Simulation summary

compound  symmetry  functional  remark  onset of direct absorption at 1 per μm [eV]  calculated onset above band gap [eV]  onset of direct absorption at 10 per μm [eV]  direct absorption at 589 nm [per μm]  efficiency of an ideal solar cell 0.5 μm thick by direct absorption [%]
monoclinic TiK2Si6O15  P21  r2SCAN shifted to the HSE06 gap  -  5.58  0.13  5.96  0.00  0.0
monoclinic ScCl5  P2/m  r2SCAN+rVV10 shifted to the HSE06 gap  -  3.96  0.18  5.25  0.00  0.1
monoclinic Er2DyCs3Se6  C2/m  r2SCAN+rVV10 shifted to the HSE06 gap  4f levels left out  3.36  0.79  3.45  0.00  1.4
monoclinic NbMnCd2O6  C2/m  r2SCAN+U shifted to the HSE06 gap  -  2.97  0.29  4.10  0.00  4.2